Calculated properties

Q: What does r2SCAN give for a (10-1)-oriented surface of Rh2RuCoLa8 in P2/m (2 La termination above 2 La and CoRuRh2)?
A: The tensile surface stress averaged over directions is 1.3 N/m.

Task: estimate the r²SCAN+rVV10 result for the (100) surface of La2BiN in P4/nmm (ending in La2BiN over La2BiN).
Answer: tensile surface stress averaged over directions 1.4 N/m

Q: What does r2SCAN give for the (10-10) surface of BeSe in P63/mmc (ending in Se over 2 Be)?
A: The tensile surface stress averaged over directions is 1.7 N/m.

Q: What does r2SCAN give for a (100)-oriented surface of C15 Cr2Nb in Fd-3m (a half-occupied layer of Cr termination above Nb)?
A: The tensile surface stress averaged over directions is 4.3 N/m.

Task: estimate the r2SCAN result for a (001)-oriented surface of double perovskite ReFeSr2O6 in I4/m (a half-occupied layer of Sr2O2 termination above FeReO4).
Answer: tensile surface stress averaged over directions 0.7 N/m

Task: estimate the r²SCAN+U+rVV10 result for a (011)-oriented surface of TiRbBr3 in P-1 (RbBr termination above 2 Br).
Answer: tensile surface stress averaged over directions 0.1 N/m

Task: estimate the r2SCAN result for a (100)-oriented surface of HgAg2SiO4 in Fmm2 (a half-occupied layer of Ag termination above O).
Answer: tensile surface stress averaged over directions 0.4 N/m

Task: estimate the r²SCAN+rVV10 result for a (110)-oriented surface of Ga2GeTe in I-42d (Ga termination above GeTe).
Answer: tensile surface stress averaged over directions 0.6 N/m

Q: What does r2SCAN give for a (001)-oriented surface of TiCu2Rb2S4 in P42/mcm (a half-occupied layer of Rb termination above 2 S) (remark: The ionisation energy lies outside the usual range, so it may be wrong)?
A: The tensile surface stress averaged over directions is -0.2 N/m.

Q: What does r2SCAN give for a (110)-oriented surface of AgCu7 in Fm-3m (a half-occupied layer of Cu termination above Cu3Ag)?
A: The tensile surface stress averaged over directions is 1.8 N/m.

Task: estimate the r2SCAN result for the (10-11) surface of DyOs2 in P63/mmc (ending in half a plane of Os over DyOs).
Answer: tensile surface stress averaged over directions 2.9 N/m

Task: estimate the r2SCAN result for the (100) surface of Zr8ON2 in C2/m (ending in half a plane of O over Zr3N).
Answer: tensile surface stress averaged over directions 1.3 N/m

Q: What does r²SCAN+rVV10 give for the (11-1) surface of Rb3BAs2 in C2/c (ending in Rb over As)?
A: The tensile surface stress averaged over directions is 0.2 N/m.

Q: What does r2SCAN give for a (001)-oriented surface of β-MoB (MoB termination above MoB)?
A: The tensile surface stress averaged over directions is 3.6 N/m.

Task: estimate the r2SCAN result for a (111)-oriented surface of Be13Sr in Fm-3c (a half-occupied layer of Be termination above 3 Be).
Answer: tensile surface stress averaged over directions 0.4 N/m

Task: estimate the r2SCAN result for the (10-10) surface of ScCrC2 in P63/mmc (ending in Cr (out of CrC2) over 2 C (out of CrC2) and 2 Sc).
Answer: tensile surface stress averaged over directions 2.3 N/m

Task: estimate the r2SCAN result for a (001)-oriented surface of CaNi2O5 in Pmmn (2 O termination above Ca and O).
Answer: tensile surface stress averaged over directions 0.0 N/m

Task: estimate the r²SCAN+rVV10 result for the (10-12) surface of SrCd2Sb2 in P-3m1 (ending in half a plane of Sr over Cd).
Answer: tensile surface stress averaged over directions 0.1 N/m

Task: estimate the r2SCAN result for a (001)-oriented surface of TaAs2 in C2/m (As termination above Ta).
Answer: tensile surface stress averaged over directions -0.2 N/m

Q: What does r²SCAN+rVV10 give for a (210)-oriented surface of BiF5 in I4/m (2 F (out of BiF5) termination above BiF3 (out of BiF5) and BiF5)?
A: The tensile surface stress averaged over directions is 0.0 N/m.

Q: What does r2SCAN give for a (021)-oriented surface of K2TeOF4 in Cmcm (K termination above KOF2)?
A: The tensile surface stress averaged over directions is 0.4 N/m.

Q: What does r2SCAN give for the (001) surface of ZrMoSi in Pnma (ending in Zr over Si)?
A: The tensile surface stress averaged over directions is 2.6 N/m.

Q: What does r2SCAN give for a (010)-oriented surface of IrNiO4 in Cmmm (O termination above NiIrO2)?
A: The tensile surface stress averaged over directions is 1.9 N/m.

Q: What does r2SCAN give for a (10-10)-oriented surface of InMg3 in P63/mmc (MgIn termination above 2 Mg)?
A: The tensile surface stress averaged over directions is 1.2 N/m.

Q: What does r2SCAN give for a (010)-oriented surface of InCa3N3 in Cmcm (In termination above Ca2N3)?
A: The tensile surface stress averaged over directions is 0.6 N/m.

Task: estimate the r²SCAN+rVV10 result for a (010)-oriented surface of In4Ba5Te4S7 in Imm2 (Te termination above In).
Answer: tensile surface stress averaged over directions 0.2 N/m

Task: estimate the r2SCAN result for a (100)-oriented surface of CuMgAs in P4/nmm (CuMgAs termination above CuMgAs).
Answer: tensile surface stress averaged over directions 0.5 N/m

Task: estimate the r2SCAN result for a (010)-oriented surface of CsB9H14 in P-1 (H termination above BH2).
Answer: tensile surface stress averaged over directions 0.0 N/m

Task: estimate the r2SCAN result for a (010)-oriented surface of koutekite (Cu5As2) (a half-occupied layer of Cu termination above Cu and As).
Answer: tensile surface stress averaged over directions 0.8 N/m

Task: estimate the r²SCAN+rVV10 result for a (100)-oriented surface of In2CaBa2P4 in C2/m (P termination above In).
Answer: tensile surface stress averaged over directions 0.1 N/m

Task: estimate the r2SCAN result for a (001)-oriented surface of stannite-type SnZnCu2Se4 (a half-occupied layer of Cu termination above 2 Se).
Answer: tensile surface stress averaged over directions 0.1 N/m

Task: estimate the r2SCAN result for a (111)-oriented surface of Ti3Cu2O8 in C2/m (O termination above CuTiO2).
Answer: tensile surface stress averaged over directions -0.8 N/m